SrS2 in I4/mcm by r²SCAN => conventional cell volume 288.5 Å³, number of atoms in the cell 12, volume per atom 24.04 Å³
Al2SnO5 in Pnma by SevenNet-l3i5 (machine-learned potential) => conventional cell volume (32 atoms) 387.5 Å³
Nb4CoAl in P4/mcc by r²SCAN => conventional cell volume 198.2 Å³, number of formula units Z 2
Mg2HgZnSeTe3 in Cm by PET-OMat-S (machine-learned potential) => conventional cell volume (16 atoms) 514.0 Å³, volume per atom 32.13 Å³
LuScS2 in P-3m1 by PET-OMat-S (machine-learned potential) => conventional cell volume 301.4 Å³, number of atoms in the cell 16, volume per atom 18.84 Å³
tetragonal WSi2 in I4/mmm by PET-OMAD-S (machine-learned potential) => conventional cell volume (Z = 2) 80.26 Å³
Sc3AlO6 in R-3 by r²SCAN => conventional cell volume (hexagonal axes) 658.8 Å³, number of atoms in the cell 60, volume per atom 10.98 Å³
LiMgAl6 in Fm-3m by GGA-PBEsol => conventional cell volume 537.3 Å³, number of atoms in the cell 32